Crystal; Space group; Method; Result
CsMnHP₃O₁₀; C2; r²SCAN + SOC; "magnetocrystalline anisotropy energy per unit volume 0.50 MJ/m³; magnetocrystalline energy 0.73 meV per magnetic atom"
FeScO₃; P6₃/mmc; r²SCAN + SOC; "magnetocrystalline anisotropy energy per unit volume 0.97 MJ/m³; magnetocrystalline energy 0.34 meV per magnetic atom"
Ti₅Co₆Ga; Immm; r²SCAN + SOC; "magnetocrystalline anisotropy energy per unit volume 0.025 MJ/m³; magnetocrystalline energy 0.0040 meV per magnetic atom; anisotropy field Ba 0.17 T; hardness parameter κ 0.48; theoretical limit of the magnetic energy product (BH)_max 26 kJ/m³; total spin magnetisation (μ₀M_spin) 0.36 T"
Ni₂Cu₃; R3̄m; r²SCAN + SOC; "magnetocrystalline anisotropy energy per unit volume -0.84 MJ/m³; magnetocrystalline energy -0.14 meV per magnetic atom"
Fe(H₂PO₄)₃; R3̄c; r²SCAN + SOC; "magnetocrystalline anisotropy energy per unit volume -0.039 MJ/m³; magnetocrystalline energy -0.066 meV per magnetic atom"